Simulation summary

Task: estimate the r²SCAN+U+rVV10 result for Mg5VI12 in C2/m.
Answer: cell volume V (36 atoms) 1225 Å³ and volume per atom 34.02 Å³

Q: What does EAM (force field) give for Fe2Co5Pt3 in P3m1?
A: The cell volume V is 125.4 Å³, the number of formula units Z is 1 and the volume per atom is 12.54 Å³.